Simulation summary

r2SCAN gives the (502) surface of CaPtSi (P213) a work function of 3.83 eV. PBEsol predicts that a (100)-oriented monoclinic WNbSi4 surface (C2/m, no. 12) (16.0 Å film) has a work function of 4.32 eV. r2SCAN gives a (110)-oriented cubic NiThSb surface (F-43m, no. 216) (no spin) a work function of 3.16 eV. r2SCAN+rVV10 gives a (100)-oriented orthorhombic Rh2CaB2 surface (Fddd, no. 70) a work function of 3.94 eV. PBE predicts that a (001)-oriented monoclinic AlMnCrSb surface (P21, no. 4) (9.9 Å film) has a work function of 4.17 eV. r2SCAN+rVV10 gives a (210)-oriented rock-salt vanadium(III) nitride surface a work function of 3.73 eV. In experiments on VN (Fm-3m), the work function is 3.56 eV. PBE+D3(BJ) gives a two-dimensional crystal of monoclinic SnZrSSe3 (Cm, no. 8) (2 layers) (remark: doubtful) a work function of 5.86 eV. PBEsol gives a (010)-oriented monoclinic NbTaP2 surface (Pc, no. 7) (14.1 Å film) a work function of 3.94 eV. LDA predicts that a (110)-oriented cubic PbCoNb surface (F-43m, no. 216) (4.2 Å film) has a work function of 4.43 eV. r2SCAN gives a (110)-oriented cubic OsReZr2 surface (Fm-3m, no. 225) a work function of 4.32 eV. PBE predicts that a two-dimensional crystal of NiFe3S4 (remark: doubtful) has a work function of 4.54 eV. PBEsol predicts that the (11-20) surface of InGa2Al2Sb5 (R3m) (6.6 Å film) (remark: doubtful) has a work function of 4.73 eV. PBEsol predicts that a (010)-oriented orthorhombic dinickel germanide surface (7.6 Å film) has a work function of 4.90 eV. PBE predicts that a (10-11)-oriented hexagonal Pa2Ce surface (P6/mmm, no. 191) has a work function of 3.35 eV. r2SCAN predicts that a (103)-oriented tetragonal CdZr2 surface (I4/mmm, no. 139) has a work function of 4.18 eV. r2SCAN gives a (001)-oriented tetragonal Al2Rh4BaP2 surface (I4/mmm, no. 139) a work function of 1.50 eV. PBEsol gives a neutral Ga monovacancy (V_Ga) (next to 1 Ga and 3 S) in a sheet of Ga2SeS (36-atom cell) (remark: doubtful) a work function of 5.99 eV. r2SCAN predicts that a (11-22)-oriented AlB2-type niobium diboride surface has a work function of 4.29 eV. In the lab, NbB2 (P6/mmm) shows a work function of 3.65 eV (probably effective work function, thermionic emission). r2SCAN gives a (103)-oriented tetragonal Cu2HfSi2 surface (I4/mmm, no. 139) a work function of 4.48 eV. r2SCAN gives a (001)-oriented tetragonal niobium digermanide surface (I4/mmm, no. 139) (8.5 Å film) a work function of 4.22 eV. PBE gives the (010) surface of BaLaGa (Cmcm) a work function of 2.25 eV. r2SCAN gives a sheet of NbWS4 a work function of 6.01 eV. PBE gives a (11-20)-oriented trigonal AlCu2Ni surface (P3m1, no. 156) (5.3 Å film) a work function of 4.26 eV. PBEsol gives a (111)-oriented AuCu3-type In3Sc surface (Pm-3m, no. 221) (7.7 Å film) a work function of 4.08 eV.